At the r2SCAN+rVV10 level, Ag2CdSiTe3S [Cm] shows an EFG V_zz (S) of 10.1 ×10²¹ V/m², an EFG asymmetry parameter η at the S site of 0.28, a S quadrupolar coupling magnitude of 16.9 MHz and a max. NQR freq. (S) of 8.57 MHz.

According to DFT (r2SCAN), MgMn6As4 [P-6m2] has an EFG V_zz (Mg) of -0.09 ×10²¹ V/m², an EFG asymmetry parameter η at the Mg site of 0.84, a Mg quadrupolar coupling magnitude of 0.443 MHz and a max. NQR freq. (Mg) of 0.120 MHz.

According to DFT (r2SCAN), Y2RuIn3 [P63/mmc] has an EFG V_zz (In) of -14.1 ×10²¹ V/m², an EFG asymmetry parameter η at the In site of 0.04, an In quadrupolar coupling magnitude of 264 MHz and a max. NQR freq. (In) of 44.0 MHz.

According to r2SCAN+rVV10, CoFeSe2 [P-4m2] has an EFG V_zz (Se) of -5.35 ×10²¹ V/m² and an EFG asymmetry parameter η at the Se site of 0.71.